{"formula": "Li8GeO6", "sg": "P63cm, #185", "case": "T = 300 K", "xc": "DFT (r2SCAN)", "lattice thermal conductivity (a) [W/(m K)]": 7.6, "lattice thermal conductivity (b) [W/(m K)]": 7.6, "lattice thermal conductivity (c) [W/(m K)]": 7.2}
{"formula": "Mg2Au3", "sg": "Fdd2, #43", "xc": "DFT (r2SCAN)", "nearest neighbours (Mg–Au) [Å]": 2.73}
{"formula": "Nd3S2Br5", "sg": "Pnma", "xc": "r2SCAN+rVV10", "distance to the next valence band [eV]": 0.00}
{"formula": "HfCu2", "sg": "I4/mmm, #139", "case": "(112) surface plane", "xc": "DFT (r2SCAN)", "work function [eV]": 3.48}
{"formula": "PbBiF5", "sg": "P1", "xc": "DFT (r2SCAN)", "energy above hull [meV/atom]": 53, "cohesive energy [eV/atom]": 3.91, "density [g/cm³]": 8.17, "formation energy with spin-orbit coupling [eV/atom]": -2.417}
{"formula": "BaTe2(101)/ZnGa2Se4(100) heterostructure", "xc": "r2SCAN+rVV10 with HSE06 band edges", "valence offset (film less substrate) [eV]": 1.07, "conduction offset (film less substrate) [eV]": -0.279}
{"formula": "Gd12Ga6Al10Hf3O48", "sg": "R-3, #148", "xc": "DFT (r2SCAN)", "bulk modulus [GPa]": 160}
{"formula": "Y2Al2Sn3", "sg": "C2/m, #12", "xc": "r2SCAN, at 300 K with vibrations", "volume at 300 K with vibrations by r2SCAN [Å³ per atom]": 25.22}
{"formula": "CrB-type NdGa", "xc": "DFT (r2SCAN)", "density [g/cm³]": 6.74}
{"formula": "hexagonal CdSe(10-10)/SrSiO3(10-1) heterostructure", "xc": "r2SCAN+rVV10 with HSE06 band edges", "valence offset (film less substrate) [eV]": 2.23, "conduction offset (film less substrate) [eV]": -2.77}
{"formula": "BaSbO(BO3)", "sg": "Pnma", "case": "Be on B's site", "xc": "r2SCAN with HSE06 band edges", "transition level above valence band (0/-1) [eV]": 1.59, "transition level below conduction band (0/-1) [eV]": 3.24}
{"formula": "ordered NaMg0.5Hg0.5F3", "sg": "R3, #146", "xc": "SCAN+rVV10", "volume [Å³/atom]": 12.9}
{"formula": "SrAgSn3", "sg": "I4mm", "xc": "DFT (r2SCAN)", "states at Fermi level with spin-orbit coupling [per eV per atom]": 0.26}
{"formula": "Mg2ScSn", "sg": "P4/mmm, #123", "xc": "DFT-PBEsol", "remark": "without LO-TO splitting", "top optical phonon [cm-1]": 270}
{"formula": "KTlPu2Br8", "sg": "P2/m, #10", "xc": "r2SCAN+rVV10 shifted to the HSE06 gap", "refractive index at 589 nm (at 34° from a)": 1.76, "refractive index at 589 nm (along b)": 1.84, "refractive index at 589 nm (at 34° from c)": 1.87}
{"formula": "C16H6CoN10", "sg": "P21/c", "xc": "r2SCAN+rVV10", "electrons per atom (filled shells, H 1s)": 0.6, "band centre from the valence band top (filled shells, H 1s) [eV]": -6.05}
{"formula": "Y2Pd4GaSn3", "sg": "P-4m2, #115", "xc": "DFT (r2SCAN)", "remark": "metallic, and in good metals electrons carry most of the heat", "bulk over shear modulus": 4.77, "longitudinal sound speed [km/s]": 4.13, "transverse sound speed [km/s]": 1.67, "mean sound speed [km/s]": 1.89, "Debye temperature [K]": 205, "minimum lattice thermal conductivity [W/(m K)]": 0.55}
{"formula": "orthorhombic MgSiN2", "sg": "Pna21", "xc": "diffusion Monte Carlo on cohesion (with LDA's fixed nodes)", "cohesive energy by diffusion Monte Carlo [eV per atom]": 5.38}
{"formula": "Ca4AgZn3", "sg": "Pmm2", "xc": "DFT (r2SCAN)", "elastic constant (C44) [GPa]": 15.4, "elastic constant (C55) [GPa]": 18.0, "elastic constant (C66) [GPa]": 23.9}
{"formula": "Ba3Sb2O6", "sg": "P-1, #2", "case": "(01-1) surface plane, outermost layer Ba, subsurface O, from the bulk band edges", "xc": "hybrid DFT (HSE06)", "surface electron affinity [eV]": 0.23}
{"formula": "AgGaGeS4", "sg": "I-4, #82", "case": "Ga antisite on the Ag site (Ga_Ag), at the defect's most favorable μ limit", "xc": "r2SCAN with HSE06 band edges", "remark": "further charges may be stable", "formation energy with Fermi level in mid gap [eV]": 1.62}
{"formula": "Co2MoGa", "sg": "Fm-3m, #225", "xc": "DFT (r2SCAN)", "plasma frequency [eV]": 3.62, "rms Fermi velocity [×10⁵ m/s]": 3.03, "resistivity times mean free path [×10⁻¹⁶ Ω m²]": 13.0, "spin polarisation of current [%]": 94}
{"formula": "BaIn2Se4", "sg": "I422, #97", "case": "T = 300 K", "xc": "r2SCAN+rVV10", "frequency below which heat is carried in 100 nm grains (50%) [cm-1]": 43, "frequency below which heat is carried in 100 nm grains (90%) [cm-1]": 95}
{"formula": "CaCu2Ga", "sg": "Pna21, #33", "case": "(210) surface plane", "xc": "DFT (r2SCAN)", "surface energy [J/m2]": 1.08}